DFT results

When Y3AlC in Pm-3m is calculated with r2SCAN+rVV10, the bulk elastic modulus is 85 GPa.
We ran MACE-MPA-0 (machine-learned potential) on Sc2TaCo2 in No. 65 and found that its volume is 17 Å³/atom.
We ran r2SCAN+rVV10 on RbSeH·H2O in No. 36 and found that its electric field gradient Vzz at Rb is 1.67 ×10²¹ V/m², its electric field gradient asymmetry η at the rubidium nucleus is 0.10, its magnitude of the Rb quadrupole coupling constant is 5.39 MHz, its Rb NQR frequency ν_NQR (highest line) is 2.70 MHz, its electric field gradient Vzz at O is -12.7 ×10²¹ V/m² and its electric field gradient asymmetry η at the oxygen nucleus is 0.82.
When Ag3In2(AsO4)3 in No. 15 is calculated with r2SCAN meta-GGA, the computed direct gap Eg^dir is 0.71 eV.
We ran HSE06 hybrid DFT on ScInW2O8 in No. 164 and found that its computed Eg is 4.3 eV.
We ran r2SCAN+rVV10 on Ag2Ga2S3Se in No. 5 (remark: doubtful: it includes the strain energy of another functional's geometry) and found that its enthalpy of formation is -0.6 eV atom⁻¹.
We ran r2SCAN meta-GGA on Sr2FeTiO6 in No. 225 (remark: the magnetic order is undecided) and found that its largest atomic magnetic moment is 3.25 Bohr magnetons, its saturation magnetization is 0.00 T and its magnitude of the spin polarisation P at the Fermi energy is 0.00 %.
We ran r2SCAN+rVV10 with HSE06 band edges on Se on Sb's site in SbAs3Se6 in P21/m and found that its ε(+1/-1) − Ev is 0.19 eV and its Ec − ε(+1/-1) is 0.75 eV.